With PBEsol+DMFT, we obtain for tetragonal MnAl2 (P4/mmm) an electronic heat capacity coefficient of 18.921 mJ/(mol K²). With PBEsol+DMFT, we obtain for a (0001) surface slab of Ru4Co (about 11 Å thick ({111} on the underlying cubic axes), with Ir for the outermost Ru) an electronic heat capacity coefficient of 22.480 mJ/(mol K²). With PBEsol+DMFT, we obtain for trigonal PdPtNiTe6 (P312) an electronic heat capacity coefficient of 10.710 mJ/(mol K²). With PBEsol+DMFT, we obtain for TiAgCuSn (F-43m) (on the lattice of TiRhCuSn) an electronic heat capacity coefficient of 7.116 mJ/(mol K²). Calculations on orthorhombic Ta3Co (Cmmm) (at 8 GPa) with PBEsol+DMFT yield an electronic heat capacity coefficient of 12.080 mJ/(mol K²). Calculations on orthorhombic CrCo5 (Amm2) with PBEsol+DMFT yield an electronic heat capacity coefficient of 40.692 mJ/(mol K²). Calculations on trigonal SnV2S5Te (P3m1) with PBEsol+DMFT yield an electronic heat capacity coefficient of 41.805 mJ/(mol K²). With PBEsol+DMFT, we obtain for Ti3Pt12Cu (P4/mmm) an electronic heat capacity coefficient of 26.70 mJ/(mol K²). In experiments on VH0.5 (alloy), the Sommerfeld coefficient is 4.54 mJ/(mol K²). Calculations on tetragonal V2H (I41/amd) with PBEsol+DMFT yield an electronic heat capacity coefficient of 6.417 mJ/(mol K²). With PBEsol+DMFT, we obtain for orthorhombic Y2Co2In (Immm) an electronic heat capacity coefficient of 17.490 mJ/(mol K²). With PBEsol+DMFT, we obtain for tetragonal Sr2AgCuO4 (P4/mmm) an electronic heat capacity coefficient of 0.648 mJ/(mol K²). Calculations on cubic CoCuAl2 (Fm-3m) with PBEsol+DMFT yield an electronic heat capacity coefficient of 6.692 mJ/(mol K²). In the lab, unstrained NbS2 (2H, P63/mmc) shows a Sommerfeld coefficient of 18 mJ/(mol K²) (approximate value). With PBEsol+DMFT, we obtain for 2H-NbS2 (P63/mmc) (-0.75% uniaxial strain along [1-100]) an electronic heat capacity coefficient of 7.551 mJ/(mol K²). Calculations on V3Nb3Ge2Si (P-62m) (at 5 GPa) with PBEsol+DMFT yield an electronic heat capacity coefficient of 43.974 mJ/(mol K²). With PBEsol+DMFT, we obtain for the (001) surface of Mo4AlS8 (I-4m2) (9.7 Å film) an electronic heat capacity coefficient of 27.74 mJ/(mol K²). With PBEsol+DMFT, we obtain for orthorhombic La2NiLiGe4 (Amm2) an electronic heat capacity coefficient of 6.696 mJ/(mol K²). Calculations on Y2Pd3Pt3Si (P1) with PBEsol+DMFT yield an electronic heat capacity coefficient of 7.038 mJ/(mol K²). Calculations on monoclinic Ta2NiAs (P21/m) (+1% biaxial strain in the (100) plane) with PBEsol+DMFT yield an electronic heat capacity coefficient of 5.104 mJ/(mol K²). With PBEsol+DMFT, we obtain for tetragonal Ni9ZnIn2 (P4/mmm) an electronic heat capacity coefficient of 92.81 mJ/(mol K²). Calculations on cubic ZrCoNiZn (F-43m) with PBEsol+DMFT yield an electronic heat capacity coefficient of 11.256 mJ/(mol K²). Calculations on rhombohedral Mn2Fe2Ni3 (R3m) with PBEsol+DMFT yield an electronic heat capacity coefficient of 75.32 mJ/(mol K²). Calculations on rhombohedral MgTi2TaO6 (R3) with PBEsol+DMFT yield an electronic heat capacity coefficient of 21.81 mJ/(mol K²). With PBEsol+DMFT, we obtain for tetragonal ZrIr2Co (P4/mmm) an electronic heat capacity coefficient of 11.660 mJ/(mol K²). With PBEsol+DMFT, we obtain for cubic TiIrZn2 (F-43m) an electronic heat capacity coefficient of 8.024 mJ/(mol K²).